| Compound | Space group | Method | Cell volume V (6 atoms) [Å³] |
|---|---|---|---|
| CuNi<sub>3</sub>Fe<sub>2</sub> | P4/mmm | EAM (force field) | 68.14 |